First-principles data

At the r2SCAN meta-GGA level, Y3RhAg (C2/m) shows an EFG V_zz (Rh) of -6.93 ×10²¹ V/m², an asymmetry parameter of the electric field gradient at Rh of 0.97, an EFG V_zz (Ag) of 2.06 ×10²¹ V/m² and an asymmetry parameter of the electric field gradient at Ag of 0.89.
At the HSE06+SOC level, holes in BaNb2O6 (Pbam) shows an absolute Seebeck coefficient S(T = 900 K) at doping level N = 1e+18 cm⁻³ of 803 μV/K, an absolute Seebeck coefficient S(T = 900 K) at doping level N = 1e+19 cm⁻³ of 605 μV/K, an absolute Seebeck coefficient S(T = 900 K) at doping level N = 1e+20 cm⁻³ of 407 μV/K and an absolute Seebeck coefficient S(T = 900 K) at doping level N = 1e+21 cm⁻³ of 213 μV/K.
At the HSE06 hybrid DFT level, the (110) surface of Sc3CoIn2 (P4/mmm) (6.7 Å film) shows a computed VBM–CBM gap of 0.0 eV.
According to r2SCAN+rVV10 shifted to the HSE06 gap, Sn4SiS6 (Cc) has a static refractive index n(0) of 2.83, an ε_∞ of 8.01, a real part of the complex refractive index at 589 nm of 3.41, a double refraction at long wavelengths of 0.254, a birefringence at a wavelength of 589 nm of 0.702 and a threshold energy for direct absorption of 1 per micrometer of 1.98 eV.
At the r2SCAN meta-GGA level, Li15GdCO7 (Cm) shows a volume per atom of 9 Å³/atom.
At the HSE06 hybrid DFT level, LiSc2BiO6 (R3, no. 146) (biaxial ε_∥ = -2.25%, (0001) plane) shows a computed lowest direct bandgap of 4.147 eV, a hole effective mass (harmonic mean over directions) of 1.980 m₀, a strain energy of 11.19 meV/atom and a ⟨σ_∥⟩ (tension positive) of -6.842 GPa.
According to r2SCAN+rVV10, SrYSe2 (R-3m, no. 166) has a position of the reflectivity dip of 550 nm and a R at the reflectance dip of 5 %.
According to an independent-particle absorption spectrum (r2SCAN+rVV10, shifted to HSE06's gap), Tl4BaSe7 (P4/mbm, no. 127) (remark: by direct transitions alone, 0.37 eV above the indirect gap) has a photon energy at α = 1 × 10⁴ cm⁻¹ of 1.51 eV.
At the HSE06 hybrid DFT level, Ba2CdUO6 (C2/m) shows a computed minimum direct band gap of 3.64 eV, a computed band gap in the presence of spin-orbit coupling of 3.35 eV and a computed minimum direct band gap with spin-orbit coupling of 3.36 eV.
According to r2SCAN+rVV10, C12H7O3F (111) (P-1, no. 2) has a surface formation energy of 0.2 J/m².
At the r2SCAN meta-GGA level, Ni2RhAu (P4/mmm, no. 123) shows an EFG V_zz (Ni) of -1.77 ×10²¹ V/m², an asymmetry parameter of the electric field gradient at Ni of 0.00, an abs(C_Q) for Ni of 6.92 MHz, a highest Ni NQR frequency of 3.46 MHz and an asymmetry parameter of the electric field gradient at Rh of 0.00.
According to r2SCAN meta-GGA, NiCu3Ga2 (C2/m, no. 12) has a resistivity–mean free path product along the worst axis of 12.6 ×10⁻¹⁶ Ω m².
At the r2SCAN+rVV10 level, C14H20O2 (P21/c, no. 14) shows an energy separation between the two highest valence bands of 0.00 eV.
According to HISS, InGaAl4Sb6 (Pm, no. 6) has a computed largest eigenvalue gap in the neighborhood of the Fermi level of 1.622 eV and a computed E_LUMO − E_HOMO of 1.622 eV.
According to r2SCAN+rVV10, PtO2(NO2)(NO3) (P-3, no. 147) has a magnetic moment of 0.0 μB per atom.
According to DFT (PBEsol), Al3As2Sb (P3m1, no. 156) (remark: without LO-TO splitting) has an ω_max(Γ) of 373 cm^-1.
According to r2SCAN meta-GGA, Ba2As6O11 (P1, no. 1) (remark: without LO-TO splitting) has an ω_max(Γ) of 833 cm^-1.
According to SevenNet-0 (machine-learned potential), Cu2HgSnSe2Te2 (Fmm2, no. 42) (-0.5% uniaxial strain parallel to [010]) has a strain energy of 0.060 meV/atom and an applied uniaxial stress (σ > 0 for tension) of -0.140 GPa.
At the r2SCAN meta-GGA level, AuAsO3 (C2/m) shows a real part of the dielectric constant at a wavelength of 633 nm of 5.5 and an imaginary permittivity ε″ at 633 nm of 0.26.
At the r2SCAN, against HSE06's band edges level, interstitial H in Sr3SiO (Pnma) shows an E_C − E_D of 0.14 eV, an acceptor ionization energy ΔE_A from the valence band edge of 0.62 eV, a deepest defect transition level, from the nearer of the VBM and CBM of 0.14 eV and a formation energy of interstitial H⁺ with the Fermi level at the valence band maximum of 0.34 eV.
At the WC level, Zn_Al in BiAlB2O6 (C2, no. 5) (substituted fraction x = 1/4) shows a net magnetic moment of the simulation cell (spin only) of 1 μ_B and a maximum local spin moment of 0.251 μ_B.
According to r2SCAN+rVV10, Fm-3m GdSb(100) on Cmc21 BaZnF4(010) has a minimum interfacial distance of 2.35 Å and an interface dipole potential step ΔV of 1.66 eV.
At the Meep, on r2SCAN with the gap of HSE06 level, SnWO4 (Pnna, no. 52) (gap: HSE06, wavelength: 365, period: 100, width: 30, height: 150) shows an extinction ratio of the wire-grid polariser at a wavelength of 365 nm of 8.2 dB and a WGP transmittance at 365 nm of 83 %.
At the rev-vdW-DF2 level, Ag2ZnSiSSe3 (Cm, no. 8) (biaxial ε_∥ = -2.4%, (100) plane) shows a computed lowest direct bandgap of 0.638 eV.